3R-WSe2 (R3m) | r2SCAN+rVV10 | total magnetic moment per atom 0.0 μB/atom
aluminum(III) oxide (#60), S(O) defect, Wyckoff position 8d at (0.15, 0.39, 0.4), chemical potential limit that minimizes the defect formation energy | r2SCAN with HSE06 band edges (remark: further charges may be stable) | formation energy (EF = Eg/2) 3.41 eV